{"compound": "C15H22AlNO", "space_group": "No. 2", "method": "r²SCAN+rVV10", "energy separation ΔE to the next valence band [eV]": 0.05}
{"compound": "BaBr8Li2Th", "space_group": "No. 10", "method": "r²SCAN+rVV10", "energy separation ΔE to the next valence band [eV]": 0.01}
{"compound": "NdPrS4Tl2", "space_group": "No. 10", "method": "r²SCAN+rVV10", "energy separation ΔE to the next valence band [eV]": 0.59}
{"compound": "C14H15ClO2", "space_group": "No. 4", "method": "r²SCAN+rVV10", "energy separation ΔE to the next valence band [eV]": 0.00}
{"compound": "Li2TiGeO5", "space_group": "P4/nmm", "method": "r2SCAN", "energy separation ΔE to the next valence band [eV]": 0.57}
{"compound": "C11H18N4O2S2", "space_group": "P-1", "method": "r²SCAN+rVV10", "energy separation ΔE to the next valence band [eV]": 0.01}
{"compound": "AgBaLaTe3", "space_group": "No. 63", "method": "r²SCAN+rVV10", "energy separation ΔE to the next valence band [eV]": 0.00}
{"compound": "C4H2N5O6Rb", "space_group": "No. 7", "method": "r²SCAN+rVV10", "energy separation ΔE to the next valence band [eV]": 0.00}
{"compound": "AgS3ScSn", "space_group": "No. 63", "method": "r2SCAN", "energy separation ΔE to the next valence band [eV]": 0.18}
{"compound": "As2LaO6Rb3", "space_group": "No. 164", "method": "r2SCAN", "energy separation ΔE to the next valence band [eV]": 0.33}
{"compound": "C8H6BrNS2", "space_group": "No. 4", "method": "r²SCAN+rVV10", "energy separation ΔE to the next valence band [eV]": 0.01}
{"compound": "Al4O8Ti", "space_group": "No. 12", "method": "r2SCAN", "energy separation ΔE to the next valence band [eV]": 0.09}
{"compound": "As2O3", "space_group": "No. 86", "method": "r²SCAN+rVV10", "energy separation ΔE to the next valence band [eV]": 0.00}
{"compound": "C16H11NO2", "space_group": "No. 2", "method": "r²SCAN+rVV10", "energy separation ΔE to the next valence band [eV]": 0.05}
{"compound": "O4PRbSn", "space_group": "No. 11", "method": "r2SCAN", "energy separation ΔE to the next valence band [eV]": 0.47}
{"compound": "K2RhAgH6", "space_group": "P-3m1", "method": "r2SCAN", "energy separation ΔE to the next valence band [eV]": 0.00}